DFT results

Compound & Functional & Remark & Frozen-ion A/C of the interface [m²/F] & ΔEOT (frozen ions) [angstrom] \\
\hline
CaF$_2$ (111) [Fm$\bar{3}$m] grown on WSi$_2$ (110) [I4/mmm] & r2SCAN+rVV10 & an idealized interface; this method failed its lab check & 2.5 & 0.9 \\